DFT results

* La5FeAg2 [Pbam, #55]: PBEsol+DMFT Sommerfeld coefficient γ 23.248 mJ/(mol K²)
* Y2Rh3AuGe4 [P-4m2, #115]: r2SCAN formation energy relative to the convex hull 82 meV/atom, atomization energy per atom 5.13 eV/atom, electronic DOS g(E_F) 0.52 per eV per atom, Sommerfeld parameter γ from the bare DOS at E_F 12.3 mJ/(mol K²), density 8.96 g cm⁻³, formation energy per atom including spin-orbit coupling -0.788 eV/atom
* Hf4RhZn3 [P4/mmm]: r2SCAN formation energy relative to the convex hull 28 meV/atom, atomization energy per atom 4.81 eV/atom, electronic DOS g(E_F) 0.38 per eV per atom, Sommerfeld parameter γ from the bare DOS at E_F 7.20 mJ/(mol K²), density 11.99 g cm⁻³, formation energy per atom including spin-orbit coupling -0.396 eV/atom
* Sr2LaCu9 [R-3m, #166]: r2SCAN formation energy relative to the convex hull 79 meV/atom, atomization energy per atom 3.57 eV/atom, electronic DOS g(E_F) 0.54 per eV per atom, Sommerfeld parameter γ from the bare DOS at E_F 15.4 mJ/(mol K²), density 7.12 g cm⁻³
* GdCCl [C2/m, #12]: r²SCAN+rVV10 formation energy relative to the convex hull 0.0 meV/atom, atomization energy per atom 5.94 eV/atom, electronic DOS g(E_F) 0.25 per eV per atom, Sommerfeld parameter γ from the bare DOS at E_F 1.80 mJ/(mol K²), density 5.58 g cm⁻³
* SrNiS3 [P63/mmc]: PBEsol+DMFT Sommerfeld coefficient γ 3.940 mJ/(mol K²)
* BaAuAl3 [I4mm, #107]: r2SCAN formation energy relative to the convex hull 0.0 meV/atom, atomization energy per atom 3.75 eV/atom, electronic DOS g(E_F) 0.44 per eV per atom, Sommerfeld parameter γ from the bare DOS at E_F 5.20 mJ/(mol K²), density 6.00 g cm⁻³, formation energy per atom including spin-orbit coupling -0.517 eV/atom
* Hf10FeSnSb4 [I422, #97]: r2SCAN formation energy relative to the convex hull 3 meV/atom, atomization energy per atom 5.59 eV/atom, electronic DOS g(E_F) 0.63 per eV per atom, Sommerfeld parameter γ from the bare DOS at E_F 23.8 mJ/(mol K²), density 12.11 g cm⁻³, formation energy per atom including spin-orbit coupling -0.488 eV/atom
* WRu2Ir [Amm2]: r2SCAN formation energy relative to the convex hull 15 meV/atom, atomization energy per atom 7.15 eV/atom, electronic DOS g(E_F) 0.63 per eV per atom, Sommerfeld parameter γ from the bare DOS at E_F 5.96 mJ/(mol K²), density 16.96 g cm⁻³, formation energy per atom including spin-orbit coupling -0.222 eV/atom
* Nb6IrPt [Pm-3, #200]: PBEsol average linear thermal expansion coefficient at room temperature 5.937 ppm/K, average Grüneisen parameter at room temperature 1.732, constant-pressure heat capacity (Cp) at room temperature 195.92 J/(mol K), entropy at 298.15 K 274.24 J/(mol K)
* NiAl3 with iron occupying 2 out of 8 nickel sites: r2SCAN relative volume change upon formation from the pure elements -2.33 %, heat of formation -0.347 eV/atom, energy relative to the lowest-energy decomposition products 0.012 eV/atom
* Ca5Ni16H19 [P4/mmm, #123], double counting: fixed, bands: pbesol, kelvin: 600: PBEsol+DMFT at 600 K with a fixed double counting relative DMFT spectral weight of the magnetic ions at the poorer gap edge (taken as 0 for no gap or a gap set by a wide band) 0.00 %, electronic heat capacity coefficient by DMFT 104 mJ/(mol K²)